Ir₃RhK₄S₈ [R-3m, No. 166], Ir-193 Mossbauer data | r2SCAN | Ir isomer shift relative to Ir metal: -0.79 mm/s
MgTaCoIr [F-43m], 193Ir Mössbauer spectrum | r2SCAN | Ir isomer shift relative to Ir metal: 1.69 mm/s
AuIr₂Ba₈ [C2/m, No. 12], Ir-193 Mossbauer data | r2SCAN | Ir isomer shift relative to Ir metal: 3.10 mm/s
Ir₂La₂Ca₃ [C2/m, No. 12], Ir-193 Mossbauer data | r2SCAN | Ir isomer shift relative to Ir metal: 2.62 mm/s
Ga₅IrLa [P4/mmm, No. 123], Ir-193 Mossbauer data | r2SCAN | Ir isomer shift relative to Ir metal: 0.00 mm/s
La2Ir2Si2B [C2/m], 193Ir Mössbauer spectrum | r2SCAN | Ir isomer shift relative to Ir metal: 0.81 mm/s
IrMoVSi [F-43m, No. 216], Ir-193 Mossbauer data | r2SCAN | Ir isomer shift relative to Ir metal: 0.12 mm/s | iridium quadrupole splitting Δ: 0.00 mm/s
Sr2IrPdAl4 [Amm2], 193Ir Mössbauer spectrum | r2SCAN | Ir isomer shift relative to Ir metal: 1.07 mm/s
Al₄IrCoY₂ [Amm2, No. 38], Ir-193 Mossbauer data | r2SCAN | Ir isomer shift relative to Ir metal: 1.32 mm/s
InIr₂Si [P2/m, No. 10], Ir-193 Mossbauer data | r2SCAN | Ir isomer shift relative to Ir metal: -0.76 mm/s
Ir₂RhSc₄ [R-3m, No. 166], Ir-193 Mossbauer data | r2SCAN | Ir isomer shift relative to Ir metal: 2.43 mm/s
IrSrTeO₆ [P312, No. 149], Ir-193 Mossbauer data | r2SCAN | Ir isomer shift relative to Ir metal: -0.96 mm/s
Al₅PdIrSr [Imm2, No. 44], Ir-193 Mossbauer data | r2SCAN | Ir isomer shift relative to Ir metal: 1.15 mm/s
IrRuGdSi₂ [I-4m2, No. 119], Ir-193 Mossbauer data | r2SCAN | Ir isomer shift relative to Ir metal: 0.16 mm/s
Ga₄Cu₃IrCa₂ [P-4m2, No. 115], Ir-193 Mossbauer data | r2SCAN | Ir isomer shift relative to Ir metal: 0.19 mm/s
Ir₂PdHgO₆ [Cmmm, No. 65], Ir-193 Mossbauer data | r2SCAN | Ir isomer shift relative to Ir metal: -0.89 mm/s
Ir₂La₃Ge₇ [Cmmm, No. 65], Ir-193 Mossbauer data | r2SCAN | Ir isomer shift relative to Ir metal: 0.02 mm/s
Al₈Ir₂Ge [C2/m, No. 12], Ir-193 Mossbauer data | r2SCAN | Ir isomer shift relative to Ir metal: 0.49 mm/s
ordered Zr₀.₅Ti₀.₅Ir [P4/mmm, No. 123], Ir-193 Mossbauer data | r2SCAN | Ir isomer shift relative to Ir metal: 1.19 mm/s
IrScSr₂O₆ [C2/m, No. 12], Ir-193 Mossbauer data | r2SCAN | Ir isomer shift relative to Ir metal: -0.02 mm/s
Zn₂IrTi₂ [Cmmm, No. 65], Ir-193 Mossbauer data | r2SCAN | Ir isomer shift relative to Ir metal: 0.94 mm/s
Ga₄Ir₂RhSr [R-3m, No. 166], Ir-193 Mossbauer data | r2SCAN | Ir isomer shift relative to Ir metal: -0.24 mm/s
SnInIrBa [R3m, No. 160], Ir-193 Mossbauer data | r2SCAN | Ir isomer shift relative to Ir metal: -0.06 mm/s
CuIr₂ [P-3m1, No. 164], Ir-193 Mossbauer data | r2SCAN | Ir isomer shift relative to Ir metal: 0.18 mm/s
Hf4IrAg [P4/mmm], 193Ir Mössbauer spectrum | r2SCAN | Ir isomer shift relative to Ir metal: 1.34 mm/s
Au₂PtIrLa₄ [P2/m, No. 10], Ir-193 Mossbauer data | r2SCAN | Ir isomer shift relative to Ir metal: 3.60 mm/s
IrRhTi₆ [Cmmm, No. 65], Ir-193 Mossbauer data | r2SCAN | Ir isomer shift relative to Ir metal: 1.59 mm/s